Simulation summary

Compound	Symmetry	Case	Theory	Remark	Result
Tl3SiTe3	P-1	-	r2SCAN+rVV10	-	formation energy -0.3 eV per atom
cubic Co2MnGa(100) deposited on rhombohedral NaInS2(10-14)	-	-	r2SCAN+rVV10 with HSE06 band edges	this method failed a lab check: a barrier's change between two metals on one substrate	electron barrier 0.35 eV; hole barrier 2.45 eV
ordered SrHf0.5Zr0.5O3	Cm	-	GGA-PBEsol	doubtful	hole mass (harmonic mean over directions) 2.861 m_e
CsCaTiF6	C2/m	-	r2SCAN+U	-	field gradient Vzz (Cs) -1.68 ×10²¹ V/m²; field gradient's asymmetry (Cs) 0.59; quadrupole coupling size (Cs) 0.139 MHz; highest NQR line (Cs) 0.029 MHz; field gradient Vzz (Ca) 3.17 ×10²¹ V/m²; field gradient's asymmetry (Ca) 0.43
GeTeSe	P1	-	r2SCAN and r2SCAN+rVV10	-	electronic permittivity 13.0; ionic permittivity 3.97; refractive index 3.61; birefringence 0.843; reflectance below the gap 0.320; electronic polarisability 17.3 Å³ per formula unit
In2Au8Y	C2/m	-	r²SCAN	-	states at the Fermi level per eV per atom of its element (Y 4d) 0.55; states at the Fermi level per eV per atom of its element (Au 5d) 0.075; states at the Fermi level per eV per atom of its element (In 5s) 0.11; states at the Fermi level per eV per atom of its element (In 5p) 0.43
Dy(IO3)3·2H2O	P-1	-	r2SCAN+rVV10	-	electron mass (at 3° from [1−10]) 1.1 m_e; electron mass (at 16° from [111]) 2.0 m_e; electron mass (at 5° from [11−1]) 7.2 m_e
MgCaP2O7	P-1	(101) face, top layer 2 O, then Mg	r²SCAN	-	filled surface states above valence top 0.40 eV; tensile surface stress averaged over directions 1.4 N/m
Fe2TbB2	I4/mmm	-	r²SCAN	-	bulk modulus 137 GPa
NbB3	R-3m	constrained to the MoB3 lattice	r²SCAN	without LO-TO splitting	highest zone-center phonon frequency 902 cm⁻¹
Mg3TeO6	R-3	Sb substituting for Te, Wyckoff position 3a (0, 0, 0)	r2SCAN with HSE06 band edges	further charges may be stable	transition level above valence band (0/-1) 1.51 eV; transition level below conduction band (0/-1) 3.59 eV
Nb2LaCsO7	P4/mmm	-	r²SCAN	-	bulk modulus 83 GPa